{"formula": "AlGaSrS₄", "sg": "P4/nbm", "xc": "r2SCAN", "shear modulus [GPa]": 24.5, "Young modulus [GPa]": 60.7, "Poisson's ratio": 0.24, "crystallographic density D_x [g/cc]": 3.11, "bulk modulus [GPa]": 37.4, "elastic anisotropy index Aᵁ": 0.51}
{"formula": "Sr2CaYS4", "sg": "P2/m", "xc": "r2SCAN", "shear modulus [GPa]": 43.5, "Young modulus [GPa]": 107, "Poisson's ratio": 0.23, "crystallographic density D_x [g/cc]": 3.68, "bulk modulus [GPa]": 65.3, "elastic anisotropy index Aᵁ": 0.64}
{"formula": "Ga₂Fe₃Te₃", "sg": "P3̄m1", "xc": "r2SCAN", "shear modulus [GPa]": 15, "Young modulus [GPa]": 39}
{"formula": "ordered CdTe₀.₂₅S₀.₇₅", "sg": "P4̄3m", "xc": "r2SCAN", "shear modulus [GPa]": 16, "Young modulus [GPa]": 43}
{"formula": "RuRhIn₂Ni₄O₁₂", "sg": "R3", "xc": "r2SCAN", "shear modulus [GPa]": 65, "Young modulus [GPa]": 174}
{"formula": "C₁₃H₁₄FIN₂", "sg": "P1̄", "xc": "r2SCAN+rVV10", "shear modulus [GPa]": 5.3, "Young modulus [GPa]": 13.8, "Poisson's ratio": 0.30, "crystallographic density D_x [g/cc]": 1.83, "bulk modulus [GPa]": 10.7, "elastic anisotropy index Aᵁ": 2.5}
{"formula": "CdPb₂SrO₆", "sg": "R3", "xc": "r2SCAN", "shear modulus [GPa]": 39, "Young modulus [GPa]": 105}
{"formula": "BeK₂O₂", "sg": "P2₁/c", "xc": "r2SCAN", "shear modulus [GPa]": 13.5, "Young modulus [GPa]": 36.5, "Poisson's ratio": 0.35, "crystallographic density D_x [g/cc]": 2.49, "bulk modulus [GPa]": 38.4, "elastic anisotropy index Aᵁ": 1.3}
{"formula": "Rh4As3", "sg": "Pnma", "xc": "r2SCAN", "shear modulus [GPa]": 62, "Young modulus [GPa]": 167}
{"formula": "Sc₈C₂O", "sg": "C2/m", "xc": "r2SCAN", "shear modulus [GPa]": 50.2, "Young modulus [GPa]": 127, "Poisson's ratio": 0.26, "crystallographic density D_x [g/cc]": 3.31, "bulk modulus [GPa]": 87.4, "elastic anisotropy index Aᵁ": 0.58}
{"formula": "MgCo₄P₈O₂₈", "sg": "P1", "xc": "r2SCAN+U", "shear modulus [GPa]": 34.4, "Young modulus [GPa]": 86.1, "Poisson's ratio": 0.25, "crystallographic density D_x [g/cc]": 3.18, "bulk modulus [GPa]": 53.3, "elastic anisotropy index Aᵁ": 1.1}
{"formula": "BiAuPd₆Ba₂", "sg": "R3̄", "xc": "r2SCAN", "shear modulus [GPa]": 18.1, "Young modulus [GPa]": 50.5, "Poisson's ratio": 0.40, "crystallographic density D_x [g/cc]": 9.39, "bulk modulus [GPa]": 83.0, "elastic anisotropy index Aᵁ": 2.4}